Simulation summary

## Cs2Hg2Te3 (cesium mercury telluride) in C2/m, no. 12
PET-OMat-S (machine-learned potential) results
conventional cell volume: 624.1 Å³
number of formula units Z: 2

## MgHg2Se3 (magnesium mercury selenide) in Imm2, no. 44
r²SCAN results
conventional cell volume: 339.7 Å³
number of atoms in the cell: 12
volume per atom: 28.31 Å³

## IrPdNi2Si2 (iridium palladium nickel silicide) in P4mm, no. 99
r²SCAN results
cell volume V (Z = 1): 74.01 Å³

## Zn3Hg3Se5Te in P3m1, no. 156
LDA results
volume of the unit cell: 309.3 Å³
number of atoms in the cell: 12